DFT results

Compound, Space group, Case, Theory, Volume at 300 K by SCPH in a learned potential [Å³ per atom]
Ag2CdSiO4, I-4, temperature: 300, "PET-MAD, anharmonic (SCPH), at 300 K, on a structure that the potential relaxed and DFT didn't", 13.50